First-principles data

Rb2NaSbCl6 in Fm-3m, No. 225 was studied in PBEsol, where its cell volume V equals 1200 Å³, its number of atoms in the cell equals 40 and its volume per atom equals 30.01 Å³.
LiMgFeO$_3$ in Imm2 was studied in PET-OMat-S (machine-learned potential), where its cell volume V (Z = 2) equals 112.4 Å³ and its volume per atom equals 9.367 Å³.
Ga$_3$PNSb in Imm2 was studied in PBE, where its cell volume V (Z = 2) equals 240.3 Å³ and its volume per atom equals 20.02 Å³.
Within SevenNet-0 (machine-learned potential), Ti$_4$Au$_4$Al$_3$In in Imm2 is found to have a cell volume V of 407.2 Å³, a number of formula units Z of 2 and a volume per atom of 16.97 Å³.
hexagonal zinc telluride in P6$_3$mc was studied in r2SCAN, where its cell volume V equals 113.1 Å³, its number of atoms in the cell equals 4 and its volume per atom equals 28.27 Å³.
half-Heusler LiMgSb was studied in r2SCAN, where its cell volume V equals 291.8 Å³ and its number of formula units Z equals 4.
Within PET-OMAD-S (machine-learned potential), tin antimonide (SnSb) in P4/mmm is found to have a cell volume V of 56.51 Å³ and a number of atoms in the cell of 2.
MgZrCoRh in P$\bar{4}$2m was studied in MACE-MPA-0 (machine-learned potential), where its cell volume V (16 atoms) equals 253.1 Å³.
Mg$_3$Sc$_2$Au$_2$Zn in P$\bar{4}$m2 was studied in PBEsol, where its cell volume V equals 145.7 Å³ and its number of atoms in the cell equals 8.
Y2AuAl6Si4 in R-3m was studied in r2SCAN, where its cell volume V (hexagonal axes, Z = 3) equals 765.2 Å³ and its volume per atom equals 19.62 Å³.
Within vdW-DF-C09, rutile rhodium dioxide is found to have a cell volume V of 62.19 Å³, a number of atoms in the cell of 6 and a volume per atom of 10.37 Å³.
Tl$_2$InTaCl$_8$ in P2/m was studied in r²SCAN+rVV10, where its cell volume V equals 377.4 Å³, its number of formula units Z equals 1 and its volume per atom equals 31.45 Å³.
Within r²SCAN+D3(BJ), chlorine (Cl) in P2$_1$/c is found to have a cell volume V of 109.2 Å³, a number of atoms in the cell of 4 and a volume per atom of 27.30 Å³.
double perovskite Gd$_2$NiMnO$_6$ was studied in r²SCAN+U, where its cell volume V equals 222.0 Å³ and its number of atoms in the cell equals 20.
Bi$_3$MgZn$_2$O$_8$ in P$\bar{1}$ was studied in r2SCAN, where its cell volume V equals 203.7 Å³ and its number of formula units Z equals 1.
CaVO$_3$ in Pnma was studied in r2SCAN, where its cell volume V (20 atoms) equals 275.6 Å³ and its volume per atom equals 13.78 Å³.